r2SCAN with HSE06 band edges predicts that a C_N center in HfMgN₂ (space group I4₁/amd) has a (3+/0) CTL above the VBM of 0.14 eV, a (3+/0) CTL below the CBM of 1.64 eV, a (0/1-) CTL above the VBM of 0.66 eV and a (0/1-) CTL below the CBM of 1.12 eV.

HSE06 predicts that an Al_Si center in moganite (silica) (site 8f at 0.17 0.25 0.15) (remark: further charges may be stable) has a (0/1-) CTL above the VBM of 1.33 eV and a (0/1-) CTL below the CBM of 6.44 eV.